Computed values

We ran DFT (r2SCAN) on the (211) surface of PrAu2In (Fm-3m) and found that its work function is 3.6 eV. We ran r2SCAN+U on MnSbPoO6 (Cc) and found that its electrons per atom (filled shells, Mn 3d) is 4.9, its band centre from the valence band top (filled shells, Mn 3d) is -3.78 eV, its electrons per atom (filled shells, Sb 5s) is 0.7, its band centre from the valence band top (filled shells, Sb 5s) is -8.91 eV, its electrons per atom (filled shells, Sb 5p) is 1.0 and its band centre from the valence band top (filled shells, Sb 5p) is -5.69 eV.